First-principles data

## BaSn2TeSe2 (space group P-3m1)
r2SCAN+rVV10 results
volume of the unit cell: 378.6 Å³
number of formula units Z: 2

## monoclinic MgZnO₂ (space group C2/m)
DFT (PBEsol) results
volume of the unit cell: 152.6 Å³
number of atoms in the cell: 16
volume per atom: 9.535 Å³

## tetragonal Sr₂RuSnO₆ (space group P4/mmm)
MACE-MPA-0 (machine-learned potential) results
remark: not the ground state
volume of the unit cell: 132.9 Å³
number of formula units Z: 1

## tetragonal La₂ScAlO₆ (space group P4/mmm)
DFT (PBE) results
volume of the unit cell (Z = 1): 123.6 Å³

## tetragonal Ca₂NbTiO₆ (space group P4/mmm)
DFT (PBE) results
volume of the unit cell (10 atoms): 124.0 Å³
volume per atom: 12.40 Å³

## hexagonal titanium diboride
SCAN results
volume of the unit cell: 25.50 Å³
number of atoms in the cell: 3

## monoclinic SnSi₃O₈ (space group C2)
rigid-ion Morse (force field) results
volume of the unit cell: 354.5 Å³
number of atoms in the cell: 24

## CsCl-type LiAg (space group Pm-3m)
PET-OMAD-S (machine-learned potential) results
volume of the unit cell: 30.00 Å³
number of formula units Z: 1

## La2CuAl7 (space group P4mm)
DFT-LDA results
volume of the unit cell (Z = 1): 194.6 Å³

## TiS2 (space group Pa-3)
GFN1-xTB (tight binding) results
volume of the unit cell (12 atoms): 198.3 Å³
volume per atom: 16.52 Å³

## monoclinic NaSi₂P₅ (space group C2/m)
r2SCAN+rVV10 results
volume of the unit cell: 697.9 Å³
number of formula units Z: 4

## trigonal Ag₂MnV₃O₈ (space group P31c)
PBE+U results
volume of the unit cell: 369.0 Å³
number of atoms in the cell: 28